Calculated properties

## U3CrSb5 (P63/mcm)
r2SCAN results
density: 9.92 g/cm³

## C12H10Br2FeN2O6 (P21/c)
r2SCAN+rVV10 results
field gradient Vzz (Br): 76.9 ×10²¹ V/m²
field gradient's asymmetry (Br): 0.04
quadrupole coupling size (Br): 574 MHz
highest NQR line (Br): 287 MHz

## Ba2Pd6SiP (R-3m)
r2SCAN results
mean interband ε2 from 800 to 2500 nm: 23

## Ca2SiTe4 (P2/m)
PBEsol results
volume: 29.4 Å³/atom

## MgTiVO4 (Imma)
r2SCAN+U results
formation energy: -2.85 eV/atom

## YRhGe2 (R-3m)
r2SCAN results
absorption of a small sphere in water (400 to 700 nm): 18 μm²/μm³
absorption of a small sphere in water (700 to 1350 nm): 7.0 μm²/μm³

## CuNi3Se8 (C2/m)
r2SCAN results
volume: 18.7 Å³/atom

## BaAgZnIn (R3m)
HSE06 results
calculated band gap: 0.00 eV

## PtGa2Br8 (C2/m)
r2SCAN+rVV10 results
energy above hull: 15 meV/atom
cohesive energy: 2.91 eV/atom
density: 4.72 g/cm³
formation energy with spin-orbit coupling: -0.718 eV/atom

## Ti3Ni4P4 (Pm)
r2SCAN results
bulk modulus: 177 GPa

## non-crystalline silicon-carbon-nitrogen-hydrogen (16 at.% Si, 51 at.% C, 13 at.% N and 20 at.% H, 2.572 g/cm3)
r2SCAN+rVV10 results
remark: a learned potential made the glass; the alloy has partly unmixed
harmonic heat capacity (100 K): 0.155 J/(g K)
harmonic heat capacity (150 K): 0.312 J/(g K)
harmonic heat capacity (200 K): 0.474 J/(g K)
harmonic heat capacity (250 K): 0.631 J/(g K)
harmonic heat capacity (300 K): 0.777 J/(g K)
harmonic heat capacity (400 K): 1.03 J/(g K)

## YRh6Ge4 (P-6m2)
r2SCAN results
interband ε2 (0.5 eV): 40
interband ε2 (0.75 eV): 41
interband ε2 (1 eV): 36
interband ε2 (1.25 eV): 31
interband ε2 (1.5 eV): 26
interband ε2 (2 eV): 20

## C2H9Ag2N2S3Sb (Pc)
r2SCAN and r2SCAN+rVV10 results
highest polar longitudinal frequency: 3431 cm-1

## Ga2Al2B3P7 (I-4m2)
r2SCAN results
density: 3.201 g/cm³
mean distance to the nearest neighbour: 2.155 Å
lattice constant a: 3.540 Å
lattice constant c: 36.65 Å
mean distance from the P site to its 4 nearest neighbours: 2.207 Å

## Mn3SiN (Cmcm)
r2SCAN results
volume: 11.4 Å³/atom

## LiMnGeO4 (Imma)
r2SCAN+U results
mean Bader basin volume (Li): 3.2 Å³
mean Bader basin volume (Mn): 8.0 Å³
mean Bader basin volume (Ge): 6.2 Å³
mean Bader basin volume (O): 13.4 Å³